DFT results

We ran r2SCAN+rVV10 on ScSe5 [Cmcm, #63] and found that its luminous transmittance T_lum for a 10 nm thin film is 42 %, its spectral width of the indefinite-permittivity range is 1.00 eV and its ⟨ε2^inter⟩ (800–2500 nm) is 10.
We ran r²SCAN on Sr2NiPdSe4 [C2/m, #12] and found that its formation energy is -1.25 eV atom⁻¹.
When n-type carriers in CuMg14AlO16 [Pmmm, #47] is calculated with HSE06 + SOC, the thermopower at 900 K for a doping level of 1e+18 cm⁻³ is -506 uV/K, the thermopower at 900 K for a doping level of 1e+19 cm⁻³ is -311 uV/K and the thermopower at 900 K for a doping level of 1e+20 cm⁻³ is -135 uV/K.
When Ba6CeO8 [Fm-3m, #225] is calculated with r²SCAN, the Ce–O nearest-neighbor distance is 2.28 angstrom and the Ba–O nearest-neighbor distance is 2.73 angstrom.